Simulation summary

Calculations on In replacing Ge (In_Ge) (site 7 of 9) in triclinic ordered Sn0.25Ge0.5625Si0.1875 (P1) (1 in 18) with HSE06 yield a calculated energy separation between the highest filled and lowest empty states of 0.000 eV. With r²SCAN, we obtain for triclinic Ge4P4Ru (P1) (remark: signs depend on the cell's orientation) a piezoelectric constant e21 of 0.03 C/m2, a piezoelectric constant e22 of 0.19 C/m2, a piezoelectric constant e23 of 0.08 C/m2, a piezoelectric constant e24 of 0.02 C/m2, a piezoelectric constant e25 of 0.04 C/m2 and a piezoelectric constant e26 of 0.07 C/m2. Calculations on orthorhombic HgSSe2Zn2 (Cmc21) with r²SCAN yield a conduction-band effective mass of 0.10 m_e. With PBEsol, we obtain for cubic AuGeSb (F-43m) (+3% uniaxial strain along [110]) a 589 nm reflectivity of 67.50 %, a refractive index at 589 nm of 2.842, a k at 589 nm of 4.497, a refractive index at 193 nm of 0.782 and a k at 193 nm of 2.258. With HSE06, we obtain for monoclinic CdSSe5Zn5 (Cm) (+1.2% shear strain between [001] and [010]) a calculated energy band gap of 2.38 eV. With rev-vdW-DF2, we obtain for rhombohedral SSe2Th2 (R-3m) an average volume per atom of 28.5 Å3/atom. Calculations on triclinic InSe4Te8Zn11 (P1) (no spin) with r²SCAN+rVV10 yield a crystallographic density Dx of 5.61 g/cm^3 and an atomization energy per atom of 2.72 eV atom⁻¹. Calculations on tetragonal PdPtZn2 (P4/mmm) with r²SCAN yield a worst-axis ρ0λ of 14.7 ×10⁻¹⁶ Ω m². With r²SCAN, we obtain for hexagonal BaGe2Ir3 (P6/mmm) an occupation n_4p per Ge atom of 2.9 and a centroid of the occupied Ge 4p PDOS (EF = 0) of -4.37 eV. With r²SCAN, we obtain for triclinic C3IrZn4 (P-1) an average volume per atom of 12.9 Å3/atom. Calculations on monoclinic In7Pt4Rh2Sn (Pm) with PET-OMat-S (machine-learned potential) yield an average volume per atom of 21.5 Å3/atom. With PET-MAD-S 1.6 (machine-learned potential), we obtain for trigonal AlBGa2P4 (P3m1) (+1.5% biaxial strain in the (10-10) plane) an elastic strain energy of 5.548 meV atom⁻¹ and a mean in-plane normal stress in the tension-positive convention of 3.144 GPa.